First-principles data

Q: What does rev-vdW-DF2 give for ErSi (space group Cmcm)?
A: The unit cell volume is 165.4 Å³, the number of atoms in the cell is 8 and the volume per atom is 20.68 Å³.